First-principles data

BaAs2 in Pc, No. 7 was studied in r²SCAN+rVV10 shifted to the HSE06 gap, where its computed onset above band gap equals 0.12 eV, its onset of direct absorption at 10 per μm equals 1.50 eV, its direct absorption at 589 nm equals 23 per μm and its efficiency of an ideal solar cell 0.5 μm thick by direct absorption equals 24.7 %.

Within r²SCAN+U shifted to the HSE06 gap, Ni2MnSbO6 in P1, No. 1 is found to have a computed onset above band gap of 0.11 eV, an onset of direct absorption at 10 per μm of 3.18 eV, a direct absorption at 589 nm of 0.00 per μm and an efficiency of an ideal solar cell 0.5 μm thick by direct absorption of 10.5 %.

AlNSBr3 in P21/c was studied in r²SCAN+rVV10 shifted to the HSE06 gap, where its computed onset above band gap equals 0.10 eV, its onset of direct absorption at 10 per μm equals 2.83 eV, its direct absorption at 589 nm equals 0.00 per μm and its efficiency of an ideal solar cell 0.5 μm thick by direct absorption equals 7.6 %.

Sr2Cr2O7 in P-1 was studied in r²SCAN+U shifted to the HSE06 gap, where its computed onset above band gap equals 0.07 eV, its onset of direct absorption at 10 per μm equals 2.48 eV, its direct absorption at 589 nm equals 0.00 per μm and its efficiency of an ideal solar cell 0.5 μm thick by direct absorption equals 14.0 %.

Within r²SCAN+rVV10 shifted to the HSE06 gap, C8H5F3N2O in P-1 is found to have a computed onset above band gap of 0.07 eV, an onset of direct absorption at 10 per μm of 3.48 eV, a direct absorption at 589 nm of 0.00 per μm and an efficiency of an ideal solar cell 0.5 μm thick by direct absorption of 1.5 %.

KRuV2O8 in C2/m, No. 12 was studied in r²SCAN shifted to the HSE06 gap, where its computed onset above band gap equals 0.08 eV, its onset of direct absorption at 10 per μm equals 2.78 eV, its direct absorption at 589 nm equals 0.00 per μm and its efficiency of an ideal solar cell 0.5 μm thick by direct absorption equals 16.6 %.

TlCuPaTe3 in Cmcm, No. 63 was studied in r²SCAN+rVV10 shifted to the HSE06 gap, where its computed onset above band gap equals 0.17 eV, its onset of direct absorption at 10 per μm equals 2.98 eV, its direct absorption at 589 nm equals 3.0 per μm and its efficiency of an ideal solar cell 0.5 μm thick by direct absorption equals 19.1 %.

CaHo2S4 in Pnma, No. 62 was studied in r²SCAN shifted to the HSE06 gap (remark: 4f levels left out), where its computed onset above band gap equals 0.80 eV, its onset of direct absorption at 10 per μm equals 3.88 eV, its direct absorption at 589 nm equals 0.00 per μm and its efficiency of an ideal solar cell 0.5 μm thick by direct absorption equals 3.1 %.